Calculated properties

AgGa4Se7 (#31)
functional: r2SCAN+rVV10
density of states at the Fermi level: 0.063 per eV per atom

UZrS3 (#62)
functional: r²SCAN
V_zz at the Zr nucleus: -4.50 ×10²¹ V/m²
asymmetry parameter η of the Zr EFG tensor: 0.48
size of the Zr NMR quadrupolar coupling C_Q: 19.1 MHz
highest NQR transition frequency for Zr: 5.51 MHz

PbUF7 (#2)
functional: r2SCAN+rVV10
Bader volume averaged over Pb sites: 21.2 Å³
Bader volume averaged over U sites: 14.9 Å³
Bader volume averaged over F sites: 13.4 Å³

V4Mn5Fe (#123)
functional: r²SCAN
volume-normalized absorption cross section of a small nanosphere in water (400–700 nm): 9.9 μm²/μm³
volume-normalized absorption cross section of a small nanosphere in water (700–1350 nm): 5.8 μm²/μm³

CsInF3 (#225)
functional: r²SCAN
density ρ: 4.89 g/cm^3
energy relative to competing phases: 43 meV per atom
cohesive energy: 3.87 eV per atom

Ta2O5 (#8)
functional: r²SCAN
energy separation between the two highest valence bands: 0.03 eV

Mg2LaNbO6 (I4/m)
functional: HSE
calculated direct band gap: 2.982 eV

alpha-quartz SiO2 (#154), fluorine-sulfur pair (F_i–S_O)
functional: r²SCAN
metastable transition level ε(2+/1+) measured from the VBM: -0.72 eV

YAuSnTe3 (#62)
functional: r2SCAN+rVV10
hull distance: 61 meV per atom
cohesive energy: 3.94 eV per atom
density ρ: 7.39 g/cm^3
energy of formation including the spin-orbit interaction: -0.738 eV per atom

ordered Mg0.25Zn0.75S (#121), magnesium vacancy
functional: r2SCAN with HSE06 band edges
remark: further charges may be stable
unpaired-spin count for q = +3: 1
unpaired-spin count for q = +2: 0.00
unpaired-spin count for q = -1: 1
unpaired-spin count for q = -2: 0.00

MgZrZnAl (Pmmm)
functional: r²SCAN
real dielectric function ε_1(633 nm): 4.9
imaginary part of the relative permittivity at 633 nm: 16

PbSi3CGe3 (#38), +1.5% (010) biaxial strain
functional: HSE12s
V/N: 19.3 Å³ per atom